crystal  space group  system  theory  CRTA Seebeck coefficient α at an n-type doping level of 10²¹ cm⁻³ and 600 K [uV/K]  electron conductivity effective mass at n = 10²¹ cm⁻³ and 600 K [m₀]  n-type Fermi surface complexity factor Nv*K* (10²¹ cm⁻³, 600 K)  power factor S²σ at optimal electron doping at 600 K for a relaxation time of 10 fs [μW/(cm K²)]  best-axis power factor S²σ at optimal electron doping at 600 K for a relaxation time of 10 fs [μW/(cm K²)]  n-type PF_best/PF_worst at 600 K and the optimal doping for the best axis
FeZrTe  F-43m  temperature: 600, bands: hse06, doping: 21  Boltzmann transport at a constant relaxation time (r2SCAN's bands fitted to HSE06's, with spin-orbit coupling)  -204  1.30  7.5  90.6  90.6  1.0